{"formula": "ordered Cd0.15Zn0.85O", "sg": "P-4", "xc": "HSE06", "unit cell volume (40 atoms) [Å³]": 499.6}
{"formula": "Cs2TiCl2Br4", "sg": "I4/mmm", "xc": "PBEsol", "unit cell volume [Å³]": 577.7, "number of formula units Z": 2}
{"formula": "CaGe3HCl5", "sg": "P3m1", "xc": "vdW-DF-cx", "unit cell volume (10 atoms) [Å³]": 256.2}
{"formula": "ordered AlP0.6Sb0.4", "sg": "R3m", "xc": "r²SCAN", "unit cell volume (hexagonal axes) [Å³]": 715.6, "number of atoms in the cell": 30}
{"formula": "ZnScInSe4", "sg": "I4/mcm", "xc": "r2SCAN+rVV10", "unit cell volume [Å³]": 657.2, "number of formula units Z": 4}
{"formula": "Ni5Li4Ga", "sg": "P4/m", "xc": "PET-OMat-S (machine-learned potential)", "unit cell volume (Z = 1) [Å³]": 111.8}
{"formula": "MgNiRh2N", "sg": "P4/mmm", "xc": "r²SCAN", "unit cell volume [Å³]": 61.70, "number of formula units Z": 1}
{"formula": "trirutile Li2CrF6", "xc": "PBE", "unit cell volume (Z = 2) [Å³]": 195.3, "volume per atom [Å³]": 10.85}
{"formula": "KMg4PAs2", "sg": "P4/mmm", "xc": "optPBE-vdW", "unit cell volume [Å³]": 200.2, "number of formula units Z": 1}
{"formula": "Al3SbO6", "sg": "Cmc21", "xc": "r2SCAN+rVV10", "unit cell volume (120 atoms) [Å³]": 1388}
{"formula": "LiGeBiTe3", "sg": "P3m1", "xc": "HSE06", "unit cell volume (6 atoms) [Å³]": 172.2, "volume per atom [Å³]": 28.69}
{"formula": "ordered Ga0.5Al0.5Sb", "sg": "R3m", "xc": "r²SCAN", "unit cell volume (hexagonal axes) [Å³]": 350.6, "number of atoms in the cell": 12, "volume per atom [Å³]": 29.22}